When Ag2P7 (silver phosphide) (C2/m) is calculated with r2SCAN meta-GGA, the K/G is 1.67, the longitudinal sound velocity v_L is 5.25 km s⁻¹, the shear sound velocity is 3.03 km s⁻¹, the average acoustic velocity is 3.36 km s⁻¹, the T_D is 366 K and the minimum lattice contribution to the thermal conductivity is 0.84 W/m·K. We ran r2SCAN meta-GGA on Ca4Ga3Ge (Pmm2) (remark: metallic, and in good metals electrons carry most of the heat) and found that its K/G is 1.46, its longitudinal sound velocity v_L is 4.83 km s⁻¹, its shear sound velocity is 2.89 km s⁻¹, its average acoustic velocity is 3.20 km s⁻¹, its T_D is 322 K and its minimum lattice contribution to the thermal conductivity is 0.67 W/m·K. We ran r2SCAN meta-GGA on Ir2VSi (P4/mmm) (remark: metallic, and in good metals electrons carry most of the heat) and found that its K/G is 1.68, its longitudinal sound velocity v_L is 5.67 km s⁻¹, its shear sound velocity is 3.27 km s⁻¹, its average acoustic velocity is 3.63 km s⁻¹, its T_D is 454 K and its minimum lattice contribution to the thermal conductivity is 1.2 W/m·K. We ran r2SCAN meta-GGA on BaSrMg2 intermetallic (Fm-3m) (remark: metallic, and in good metals electrons carry most of the heat) and found that its K/G is 1.60, its longitudinal sound velocity v_L is 3.44 km s⁻¹, its shear sound velocity is 2.01 km s⁻¹, its average acoustic velocity is 2.23 km s⁻¹, its T_D is 195 K and its minimum lattice contribution to the thermal conductivity is 0.36 W/m·K. When Ba2Pt3AgZn4 intermetallic (P-4m2) is calculated with r2SCAN meta-GGA (remark: metallic, and in good metals electrons carry most of the heat), the K/G is 3.73, the longitudinal sound velocity v_L is 3.38 km s⁻¹, the shear sound velocity is 1.50 km s⁻¹, the average acoustic velocity is 1.70 km s⁻¹, the T_D is 183 K and the minimum lattice contribution to the thermal conductivity is 0.46 W/m·K. When Ca2NiAgN (calcium nickel silver nitride) (P4/mmm) is calculated with r2SCAN meta-GGA (remark: metallic, and in good metals electrons carry most of the heat), the K/G is 1.85, the longitudinal sound velocity v_L is 5.27 km s⁻¹, the shear sound velocity is 2.95 km s⁻¹, the average acoustic velocity is 3.29 km s⁻¹, the T_D is 372 K and the minimum lattice contribution to the thermal conductivity is 0.90 W/m·K. When CaMgInGa intermetallic (F-43m) is calculated with r2SCAN meta-GGA (remark: metallic, and in good metals electrons carry most of the heat), the K/G is 3.34, the longitudinal sound velocity v_L is 3.69 km s⁻¹, the shear sound velocity is 1.71 km s⁻¹, the average acoustic velocity is 1.92 km s⁻¹, the T_D is 200 K and the minimum lattice contribution to the thermal conductivity is 0.48 W/m·K. We ran r2SCAN meta-GGA on Y3MgAl2 intermetallic (P-3m1) (remark: metallic, and in good metals electrons carry most of the heat) and found that its K/G is 1.55, its longitudinal sound velocity v_L is 5.32 km s⁻¹, its shear sound velocity is 3.14 km s⁻¹, its average acoustic velocity is 3.48 km s⁻¹, its T_D is 357 K and its minimum lattice contribution to the thermal conductivity is 0.77 W/m·K. We ran r2SCAN+rVV10 on beta-GaSe (P63/mmc) and found that its K/G is 1.61, its longitudinal sound velocity v_L is 3.41 km s⁻¹, its shear sound velocity is 1.99 km s⁻¹, its average acoustic velocity is 2.21 km s⁻¹, its T_D is 226 K and its minimum lattice contribution to the thermal conductivity is 0.49 W/m·K. In the lab, GaSe (P63/mmc) shows a Debye temperature of 190 K (hexagonal, at 0 K). When Rb2Li5B7O14 (Ama2) is calculated with r2SCAN meta-GGA, the K/G is 1.40, the longitudinal sound velocity v_L is 5.50 km s⁻¹, the shear sound velocity is 3.33 km s⁻¹, the average acoustic velocity is 3.68 km s⁻¹, the T_D is 494 K and the minimum lattice contribution to the thermal conductivity is 1.4 W/m·K. When Zn2SiSe4 (I-42m) is calculated with r2SCAN meta-GGA, the K/G is 1.73, the longitudinal sound velocity v_L is 4.03 km s⁻¹, the shear sound velocity is 2.30 km s⁻¹, the average acoustic velocity is 2.56 km s⁻¹, the T_D is 264 K and the minimum lattice contribution to the thermal conductivity is 0.58 W/m·K. We ran r2SCAN+U on MnInO3 (indium manganite) (P63/mmc) and found that its K/G is 2.70, its longitudinal sound velocity v_L is 6.73 km s⁻¹, its shear sound velocity is 3.35 km s⁻¹, its average acoustic velocity is 3.76 km s⁻¹, its T_D is 494 K and its minimum lattice contribution to the thermal conductivity is 1.5 W/m·K. When Sr5Sb2OS (P4/mmm) is calculated with r2SCAN+rVV10, the K/G is 1.49, the longitudinal sound velocity v_L is 4.45 km s⁻¹, the shear sound velocity is 2.65 km s⁻¹, the average acoustic velocity is 2.93 km s⁻¹, the T_D is 280 K and the minimum lattice contribution to the thermal conductivity is 0.56 W/m·K. We ran r2SCAN+rVV10 on AgVTe4 (C2/m) (remark: metallic, and in good metals electrons carry most of the heat) and found that its K/G is 1.77, its longitudinal sound velocity v_L is 3.03 km s⁻¹, its shear sound velocity is 1.72 km s⁻¹, its average acoustic velocity is 1.91 km s⁻¹, its T_D is 188 K and its minimum lattice contribution to the thermal conductivity is 0.39 W/m·K. We ran r2SCAN meta-GGA on CoCr2Se3S (Cm) and found that its K/G is 1.56, its longitudinal sound velocity v_L is 4.75 km s⁻¹, its shear sound velocity is 2.79 km s⁻¹, its average acoustic velocity is 3.10 km s⁻¹, its T_D is 350 K and its minimum lattice contribution to the thermal conductivity is 0.83 W/m·K. When MnRhPt6 (P4/mmm) is calculated with r2SCAN meta-GGA (remark: metallic, and in good metals electrons carry most of the heat), the K/G is 2.91, the longitudinal sound velocity v_L is 4.40 km s⁻¹, the shear sound velocity is 2.14 km s⁻¹, the average acoustic velocity is 2.40 km s⁻¹, the T_D is 290 K and the minimum lattice contribution to the thermal conductivity is 0.79 W/m·K. We ran r2SCAN meta-GGA on Na2WTe4O12 (C2/c) and found that its K/G is 1.81, its longitudinal sound velocity v_L is 3.47 km s⁻¹, its shear sound velocity is 1.95 km s⁻¹, its average acoustic velocity is 2.17 km s⁻¹, its T_D is 266 K and its minimum lattice contribution to the thermal conductivity is 0.69 W/m·K. We ran r2SCAN meta-GGA on V6P2N (C2/m) (remark: metallic, and in good metals electrons carry most of the heat) and found that its K/G is 1.89, its longitudinal sound velocity v_L is 8.04 km s⁻¹, its shear sound velocity is 4.48 km s⁻¹, its average acoustic velocity is 4.99 km s⁻¹, its T_D is 652 K and its minimum lattice contribution to the thermal conductivity is 1.8 W/m·K. When La4IrPt3 (Pmm2) is calculated with r2SCAN meta-GGA (remark: metallic, and in good metals electrons carry most of the heat), the K/G is 3.96, the longitudinal sound velocity v_L is 3.32 km s⁻¹, the shear sound velocity is 1.44 km s⁻¹, the average acoustic velocity is 1.63 km s⁻¹, the T_D is 166 K and the minimum lattice contribution to the thermal conductivity is 0.40 W/m·K. We ran r2SCAN+rVV10 on La4PtPSe2 (P2/m) (remark: metallic, and in good metals electrons carry most of the heat) and found that its K/G is 2.43, its longitudinal sound velocity v_L is 3.98 km s⁻¹, its shear sound velocity is 2.05 km s⁻¹, its average acoustic velocity is 2.29 km s⁻¹, its T_D is 225 K and its minimum lattice contribution to the thermal conductivity is 0.49 W/m·K. When Be2Ge2AsP3 (C2) is calculated with r2SCAN meta-GGA, the K/G is 1.29, the longitudinal sound velocity v_L is 6.82 km s⁻¹, the shear sound velocity is 4.21 km s⁻¹, the average acoustic velocity is 4.65 km s⁻¹, the T_D is 528 K and the minimum lattice contribution to the thermal conductivity is 1.2 W/m·K. When Ti4Nb5In2 intermetallic (C2/m) is calculated with r2SCAN meta-GGA (remark: metallic, and in good metals electrons carry most of the heat), the K/G is 3.05, the longitudinal sound velocity v_L is 5.11 km s⁻¹, the shear sound velocity is 2.44 km s⁻¹, the average acoustic velocity is 2.74 km s⁻¹, the T_D is 311 K and the minimum lattice contribution to the thermal conductivity is 0.80 W/m·K. When TaCo5 intermetallic (Cmmm) is calculated with r2SCAN meta-GGA (remark: metallic, and in good metals electrons carry most of the heat), the K/G is 2.20, the longitudinal sound velocity v_L is 5.70 km s⁻¹, the shear sound velocity is 3.03 km s⁻¹, the average acoustic velocity is 3.39 km s⁻¹, the T_D is 445 K and the minimum lattice contribution to the thermal conductivity is 1.3 W/m·K. When Pt9Ga3B4 (platinum gallium boride) (P-62c) is calculated with r2SCAN meta-GGA (remark: metallic, and in good metals electrons carry most of the heat), the K/G is 3.47, the longitudinal sound velocity v_L is 4.32 km s⁻¹, the shear sound velocity is 1.97 km s⁻¹, the average acoustic velocity is 2.22 km s⁻¹, the T_D is 278 K and the minimum lattice contribution to the thermal conductivity is 0.81 W/m·K.